Simulation summary

formula	space group	method	total magnetic moment per formula unit [μB]
Sr5Cu2Ga	I4/mcm	r2SCAN	0.04